compound	space group	method	energy of mixing ΔE_mix (reference states: PbCd5S6 and PbCd5Te6, both in space group R3) [meV atom⁻¹]
PbCd5Te5S	R3	SOGGA	15.34